Calculated properties

[AFQMC] AgI (silver iodide) (#164): E_coh per atom = 2.471 eV per atom [measured: AgI (phase not stated): cohesive energy 109 kcal/mol]